Calculated properties

Calculations on rhombohedral Sn3Ta2Ti4C4 in R3m with r2SCAN yield an E_f of -0.71 eV per atom. Calculations on rhombohedral Sn2RbCsO3 in R-3m with PBEsol yield an E_f of -1.44 eV per atom. Calculations on Bi2CdZrO6 in R3 with r2SCAN yield an E_f of -1.97 eV per atom. Calculations on AuAlS2 in I-42d with LDA (remark: doubtful: it includes the strain energy of another functional's geometry) yield an E_f of -0.69 eV per atom.